Simulation summary

[phonons alone in PBEsol, at 300 K] Nb2SnB in P63/mmc: electron mean free path at room temperature = 8.2 nm